Computed values

compound & symmetry & case & theory & result \\
\hline
tetragonal TiRu2Al(110) surface & No. 123 & 4.3 Å thick film & DFT (LDA) & density of states within about 0.2 eV of the Fermi energy 1.244 states/eV per atom \\
tetragonal SrCa5Mg4 & No. 123 & - & DFT-r2SCAN & position of the reflectivity dip 420 nm; reflectivity at the bottom of the spectral dip 56 % \\
HgSb2S4 & C2/m & - & r²SCAN+rVV10 & closest Hg–S contact distance 2.35 Å; closest Sb–S contact distance 2.47 Å \\
Ni2TaGa & Fm-3m & - & DFT-r2SCAN & modulus of elasticity in shear 51.2 GPa; elastic modulus (E) 142 GPa; Poisson coefficient 0.39; theoretical density 11.8 g/cm^3; bulk modulus of elasticity 215 GPa; elastic anisotropy (universal index) 4.9 \\